Computed values

DFT (r2SCAN) run on AgAuCdGeTe₄ (space group No. 82) finished: unit-cell volume = 511.7 Å³, number of formula units Z = 2
optB86b-vdW run on KOsSi (space group P4/nmm) finished: unit cell volume = 137.1 Å³, number of atoms in the cell = 6
CHGNet 0.3.0 (machine-learned potential) run on Ca₂NI (space group No. 166) finished: unit cell volume (hexagonal axes, Z = 3) = 281.2 Å³
PET-OMAD-S (machine-learned potential) run on In₄AlP₄Sb (space group No. 44) finished: unit-cell volume = 517.8 Å³, number of formula units Z = 2, volume per atom = 25.89 Å³
HSE06+D3 run on NaPbIF₂ (space group No. 63) finished: cell volume V (20 atoms) = 428.4 Å³
r2SCAN+D3(BJ) run on HfSnSe₂Te₂ (space group No. 8) finished: unit cell volume = 353.8 Å³, number of formula units Z = 2
r2SCAN+rVV10 run on Cs3LuI6 (space group C2) finished: cell volume = 1136 Å³, number of formula units Z = 2
DFT (r2SCAN) run on Ti7Mn8In (space group Pm-3m) finished: conventional cell volume = 241.4 Å³, number of formula units Z = 1, volume per atom = 15.09 Å³
DFT (PBEsol) run on ordered Cd₀.₂₅Mg₀.₇₅Te₀.₂₅S₀.₂₅Se₀.₅ (space group No. 38) finished: volume of the unit cell = 435.6 Å³, number of atoms in the cell = 16
DFT (r2SCAN) run on AcAg₂Zn₃ (space group No. 191) finished: unit cell volume = 121.0 Å³, number of atoms in the cell = 6, volume per atom = 20.17 Å³
GFN1-xTB (tight binding) run on CuPt₇ (space group No. 225) finished: cell volume V = 537.6 Å³, number of formula units Z = 4
DFT (PBEsol) run on Cu₂NBr (space group No. 115) finished: cell volume V (Z = 1) = 63.24 Å³, volume per atom = 15.81 Å³